DFT results

With r²SCAN+D3(BJ), we obtain for La₂AsBr₂ in P3̄m1, no. 164 a conventional cell volume of 161.7 Å³ and a number of atoms in the cell of 5.

With PET-MAD-S 1.6 (machine-learned potential), we obtain for Ta$_{5}$Pd$_{2}$ in I4/mmm, #139 a conventional cell volume of 239.9 Å³ and a number of formula units Z of 2.